Calculated properties

CuNb2O6 in Pbcn, (001) surface, ending in O over O and O by r2SCAN meta-GGA → mean of the two principal surface stresses (tension positive) 1.6 N/m
La3P2Te in P-3m1, (10-10) surface, ending in half a plane of LaTe over LaP by r2SCAN+rVV10 → mean of the two principal surface stresses (tension positive) 0.2 N/m